Calculated properties

| formula | symmetry | case | theory | ω at 50% κ<sub>ph</sub> accumulation (100 nm grains) [1/cm] | ω at 90% κ<sub>ph</sub> accumulation (100 nm grains) [1/cm] |
|---|---|---|---|---|---|
| ordered PtSe<sub>0.5</sub>S<sub>0.5</sub> | P-4m2, No. 115 | at 300 kelvin | DFT-r2SCAN | 69 | 121 |
| Ba<sub>2</sub>(CO<sub>3</sub>)F<sub>2</sub> | Pbcn, No. 60 | at 300 kelvin | DFT-r2SCAN | 47 | 113 |